- NaCaAs (#216): HSE06 volume of the unit cell 333.6 Å³, number of formula units Z 4
- CaZrO3 (#140): MACE-MPA-0+D3(BJ) (machine-learned potential) volume of the unit cell (20 atoms) 268.6 Å³, volume per atom 13.43 Å³